Calculated properties

Crystal & Symmetry & Method & Sliding energy barrier [meV/Å²] & Sliding barrier ΔE_slide (larger value if there are two inequivalent gaps) [meV/Å²] \\
\hline
V2CdF12 & P21 & r2SCAN+U+rVV10 & 1.10 & 1.10 \\